Calculated properties

Task: estimate the MACE-MPA-0 (machine-learned potential) result for LaZrPt2Ge2 (P-3m1).
Answer: B_0 105 GPa

Q: What does DFT-r2SCAN give for La2O2(O2) (C2/m)?
A: The B_0 is 128 GPa.

Task: estimate the DFT-HSE06 result for CdMnSi (P4/nmm) (cell parameters taken from MgMnSi) (remark: doubtful).
Answer: B_0 24 GPa

Q: What does r²SCAN+rVV10 give for BaCuSb2 (Cmcm)?
A: The B_0 is 55 GPa.

Q: What does r²SCAN+U give for MnSi2B2O8 (P-3)?
A: The B_0 is 152 GPa.

Task: estimate the r²SCAN+rVV10 result for C24H26Co (P-1).
Answer: B_0 10 GPa

Task: estimate the r²SCAN+rVV10 result for Sb3Se4 (C2/m).
Answer: B_0 31 GPa

Q: What does DFT-r2SCAN give for W2Mo5 (I4/mmm)?
A: The B_0 is 286 GPa.